First-principles data

Within RPA@r2SCAN, cubic HgI (F-43m) (under an applied pressure of 0.5 GPa) is found to have an enthalpy with the I4/mmm phase taken as zero of 515.1 meV/atom.